{"formula": "AsBa2NNi", "sg": "P4/mmm", "xc": "DFT (r2SCAN)", "Ba 5d partial density of states at the Fermi level per eV per Ba atom": 0.12, "Ni 3d partial density of states at the Fermi level per eV per Ni atom": 0.58, "As 4s partial density of states at the Fermi level per eV per As atom": 0.009, "As 4p partial density of states at the Fermi level per eV per As atom": 0.33, "N 2p partial density of states at the Fermi level per eV per N atom": 0.36}
{"formula": "AlCuNiZn", "sg": "F-43m", "xc": "DFT (r2SCAN)", "Ni 3d partial density of states at the Fermi level per eV per Ni atom": 0.45, "Cu 3d partial density of states at the Fermi level per eV per Cu atom": 0.079, "Zn 3d partial density of states at the Fermi level per eV per Zn atom": 0.011, "Al 3p partial density of states at the Fermi level per eV per Al atom": 0.36}
{"formula": "AuSb2Se", "sg": "C2/m", "xc": "DFT (r2SCAN)", "Au 5d partial density of states at the Fermi level per eV per Au atom": 0.096, "Sb 5s partial density of states at the Fermi level per eV per Sb atom": 0.038, "Sb 5p partial density of states at the Fermi level per eV per Sb atom": 0.61, "Se 4p partial density of states at the Fermi level per eV per Se atom": 0.43}
{"formula": "LaSc2Zn6", "sg": "P6/mmm", "xc": "DFT (r2SCAN)", "La 5d partial density of states at the Fermi level per eV per La atom": 0.94, "La 4f partial density of states at the Fermi level per eV per La atom": 0.11, "Sc 3d partial density of states at the Fermi level per eV per Sc atom": 1.25, "Zn 3d partial density of states at the Fermi level per eV per Zn atom": 0.012}